First-principles data

monoclinic SiO2 [P21]; DFT-PBEsol (remark: doubtful: it relaxed to a cell whose proportions differ from the given one's by over 8%); volume of the conventional unit cell 182.7 Å³; number of atoms in the cell 12
InAl3Sb4 [Amm2]; vdW-DF-cx; volume of the conventional unit cell (16 atoms) 492.7 Å³
monoclinic YAl3N4 [Cm]; DFT-PBE; volume of the conventional unit cell 199.5 Å³; number of atoms in the cell 16; volume per atom 12.47 Å³
LiY(SO4)2 [I-4]; DFT-r2SCAN; volume of the conventional unit cell 255.1 Å³; number of formula units Z 2
Cu2Sn3 [P-3m1]; PET-OMAD-S (machine-learned potential); volume of the conventional unit cell (5 atoms) 103.4 Å³
tetragonal MoCo3Si5 [I-4m2]; GFN1-xTB (tight binding); volume of the conventional unit cell (18 atoms) 259.3 Å³
orthorhombic Ga2Al3AsSb4 [Imm2]; MACE-MPA-0 (machine-learned potential); volume of the conventional unit cell 570.4 Å³; number of formula units Z 2; volume per atom 28.52 Å³
rhombohedral Sn2GeSi [R3m]; DFT (LDA); volume of the conventional unit cell (hexagonal axes) 323.3 Å³; number of atoms in the cell 12
orthorhombic Ta2GaAl [Cmmm]; DFT (LDA); volume of the conventional unit cell 126.3 Å³; number of formula units Z 2; volume per atom 15.79 Å³
rhombohedral PbPtF6 [R-3]; r2SCAN+rVV10; volume of the conventional unit cell (hexagonal axes) 306.5 Å³; number of atoms in the cell 24; volume per atom 12.77 Å³
cubic ScIr2In [Fm-3m]; DFT (LDA); volume of the conventional unit cell 255.1 Å³; number of atoms in the cell 16
monoclinic Ni4Au3In2 [C2/m]; SOGGA; volume of the conventional unit cell (18 atoms) 259.0 Å³
half-Heusler VRuSb [F-43m]; DFT-r2SCAN; volume of the conventional unit cell 216.8 Å³; number of atoms in the cell 12
rhombohedral Hf4C3O [R-3m]; r2SCAN+D3(BJ)-ATM; volume of the conventional unit cell (hexagonal axes, Z = 3) 295.7 Å³
trigonal MgCd3S3Se [P3m1]; optB88-vdW; volume of the conventional unit cell (8 atoms) 210.0 Å³; volume per atom 26.26 Å³
Cu2BeGeSe4 [I-42m]; DFT-r2SCAN; volume of the conventional unit cell 324.6 Å³; number of formula units Z 2; volume per atom 20.29 Å³
rhombohedral Ti5SnS4 [R-3m]; DFT-PBE; volume of the conventional unit cell (hexagonal axes, Z = 3) 479.1 Å³
rhombohedral PbZrO3 [R3m]; MACE-MPA-0 (machine-learned potential); volume of the conventional unit cell (hexagonal axes) 230.2 Å³; number of formula units Z 3
trigonal LaGeBO5 [P31]; DFT-HSE06; volume of the conventional unit cell 291.8 Å³; number of atoms in the cell 24
orthorhombic Hf3NbMn4 [Pmmm]; DFT-r2SCAN; volume of the conventional unit cell (8 atoms) 133.0 Å³
monoclinic Co4Ni3Pt2Cu [Cm]; DFT-r2SCAN; volume of the conventional unit cell (20 atoms) 237.6 Å³
α-PbO2-type ZnF2; DFT-r2SCAN; volume of the conventional unit cell (12 atoms) 136.0 Å³; volume per atom 11.33 Å³
MoInF6 [Fm-3m]; MACE-MPA-0 (machine-learned potential); volume of the conventional unit cell (Z = 4) 587.0 Å³; volume per atom 18.34 Å³
trigonal InAl5N6 [P3m1]; DFT-PBE; volume of the conventional unit cell 138.2 Å³; number of formula units Z 1; volume per atom 11.52 Å³
tetragonal Hf2Pt2TlSb [I-42d]; DFT-PBEsol; volume of the conventional unit cell (Z = 4) 508.4 Å³
tetragonal Rb2Na2SeTe [P4mm]; PET-MAD-S 1.6 (machine-learned potential); volume of the conventional unit cell 203.1 Å³; number of formula units Z 1
rhombohedral MgNiMn3O8 [R-3m]; r2SCAN+U; volume of the conventional unit cell (hexagonal axes, 39 atoms) 419.2 Å³
monoclinic Sr2CaTeO6 [C2/m]; DFT-r2SCAN; volume of the conventional unit cell (Z = 2) 279.0 Å³
cubic Ge3TiO8 [P-43m]; DFT-PBEsol; volume of the conventional unit cell (Z = 1) 110.6 Å³
hexagonal LiMgSb [P63mc]; DFT-HSE06; volume of the conventional unit cell 145.4 Å³; number of formula units Z 2
rhombohedral HgTiO3 [R-3]; r2SCAN+rVV10; volume of the conventional unit cell (hexagonal axes) 366.6 Å³; number of formula units Z 6
tetragonal Ca3SnTe4 [P4/mmm]; r2SCAN+rVV10; volume of the conventional unit cell 257.1 Å³; number of formula units Z 1